Simulation summary

formula & space group & functional & unit cell volume (10 atoms) [Å³] \\
\hline
tetragonal SrAuSn2Ge & I4mm & r²SCAN & 254.7 \\